DFT results

With r2SCAN meta-GGA, we obtain for HfNa₂TeO₆ in R3̄ an occupation n_2p per O atom of 5.1 and a centre of gravity of the occupied O 2p states with respect to the top of the valence band of -2.11 eV.
Calculations on a missing O atom in KBOF₂ in P2₁/c (4e (0.14, 0.24, 0.63)) with r2SCAN with HSE06 band edges (remark: further charges may be stable) yield a photoluminescence linewidth at 300 K for recombination of a conduction-band electron with the defect in charge state +2 of 1.05 eV.
With r2SCAN meta-GGA, we obtain for LaRh₅ intermetallic in Imma a g(E_F) of 1.16 per eV per atom.
Calculations on MoNaH₂F₈ in Cccm with r2SCAN+U shifted to the HSE06 gap yield an index of refraction along a at a wavelength of 589 nm of 1.51, a refractive index at 589 nm for light polarized along b of 1.54 and a n_c(589 nm) of 1.53.
Calculations on the cesium thallium silver chloride Cs₂TlAg₃Cl₆ in P4/mmm with r2SCAN+rVV10 yield an occupation n_5p per Cs atom of 6.0, a centre of gravity of the occupied Cs 5p states with respect to the top of the valence band of -8.53 eV, an occupation n_6s per Tl atom of 2.0, a centre of gravity of the occupied Tl 6s states with respect to the top of the valence band of -4.20 eV, an occupation n_6p per Tl atom of 0.8 and an occupation n_4d per Ag atom of 9.8.
Calculations on Bi₃ScSe₄Te₂ in Cm with r2SCAN+D3(BJ) (remark: doubtful: it includes the strain energy of another functional's geometry) yield a formation energy from the elements of -0.70 eV/atom.
With r2SCAN meta-GGA, we obtain for the chromium sulfide Cr₂S₃ in P3̄ a shortest Cr–S bond length of 2.37 Å.
With r2SCAN + SOC, we obtain for C₁₇H₁₄ClNO₂ in P1̄ a VB spin splitting of 0.00 meV, a coefficient α of the SOC-induced valence-band spin splitting of 0.00 eV Å, a spin-orbit-induced spin splitting in the conduction band of 0.00 meV and a conduction band spin splitting parameter α_c of 0.00 eV Å.
Calculations on Ga2AsS4 in P4/nnc with r2SCAN meta-GGA yield an occupation n_3p per S atom of 4.5 and a centre of gravity of the occupied S 3p states with respect to the top of the valence band of -2.59 eV.
With r2SCAN with HSE06 band edges, we obtain for a Mg interstitial in α-Mg₂SiO₄ (remark: further charges may be stable) a (2+/1+) level relative to the valence band maximum of 5.74 eV, a (2+/1+) level's depth below the conduction band minimum of 0.96 eV, a (1+/0) level relative to the valence band maximum of 6.39 eV and a (1+/0) level's depth below the conduction band minimum of 0.30 eV.
Calculations on La3Ru8B6 in Fmmm with r2SCAN meta-GGA (remark: In frozen waves, with the same functional and other k-points, the mode nearest to the one at 38i cm⁻¹ lies at 5, so that frequency is doubtful) yield a wavenumber shift per unit pressure of the highest-lying mode of 5.2 cm-1/GPa, a Gruneisen parameter of the highest phonon mode of 1.63, a minimum mode Grüneisen parameter γ_min (ω ≥ 50 cm-1) of -2.1 and a bulk modulus (K) of 197 GPa.
Calculations on Sc₃Ir₂Co intermetallic in P3̄m1 with r2SCAN meta-GGA yield a volume of 16.3 A^3/atom.
With r2SCAN meta-GGA, we obtain for ScZrAg6 in C2/m a Zr quadrupolar coupling constant C_Q (absolute value) of 23.5 MHz and a position of the highest-frequency peak in the zirconium NQR spectrum of 7.05 MHz.
With r2SCAN+rVV10, we obtain for a (010)-oriented surface of Pd₂Pt intermetallic in C2/m a surface energy σ of 2.27 J m-2.
Calculations on the (10-11) surface of hexagonal ReB2 in P63/mmc (ending in B over Re and, on the other side, ending in B over B) with r2SCAN meta-GGA yield a γ_avg of 3.93 J m-2 and a half the trace of the mean surface stress tensor (tensile positive) of 0.8 N/m.
With r2SCAN meta-GGA, we obtain for the lanthanum palladium phosphide LaPd₆P₄ in P6̄m2 a CIELAB lightness L* of 71, an a* of 1, a CIE 1976 b* coordinate of 5 and a chroma C* of 6.
With r2SCAN meta-GGA, we obtain for Mn2FeZn in P4mm an interband ε_2 at 3 eV of 12 and an interband ε_2 at 5 eV of 7.5.
With r2SCAN+U, we obtain for Mn₂AsO₆ in P321 a shortest As–O bond length of 1.81 Å and a shortest Mn–O bond length of 1.87 Å.
Calculations on SiBiP in Pc with r2SCAN+rVV10 yield a g(E_F) of 0.14 per eV per atom.
Calculations on the actinium aluminum silicide Ac₃Al₄Si₆ in P3̄m1 with r2SCAN meta-GGA yield a mean imaginary dielectric constant ε₂ due to interband transitions at wavelengths of 800 to 2500 nm of 22.
Calculations on C₃H₃N₅O₄ in P2₁/c with r2SCAN+rVV10 yield an electron effective mass at 26° from the normal to the bc plane of 6.1 m0, an electron effective mass along [010] of 9.5 m0 and a m_e* (2° from [101̄]) of 13 m0.
Calculations on YHfTiIr2 in I-4m2 with r2SCAN meta-GGA yield a mean Bader atomic volume of yttrium of 16.5 Å3, a mean Bader atomic volume of hafnium of 14.7 Å3, a mean Bader atomic volume of titanium of 11.0 Å3 and a mean Bader atomic volume of iridium of 30.0 Å3.
Calculations on the junction between β-Ga₂O₃ and β-AlGaO₃ (substrate: β-AlGaO₃(2̄01)) with a dielectric-dependent hybrid + SOC (remark: this method failed a lab check: barrier for holes) yield a valence-band edge of the first layer above that of the second layer of 0.221 eV.
Calculations on SrLaAg₂ intermetallic in P4/mmm with r2SCAN meta-GGA (remark: metallic, and in good metals electrons carry most of the heat) yield a B/G of 2.33, a longitudinal wave speed c_L of 3.11 km/s, a shear-wave speed c_s of 1.62 km/s, a mean sound velocity v_m of 1.82 km/s, a θ_D of 176 K and a κ_L,min of 0.38 W m-1 K-1.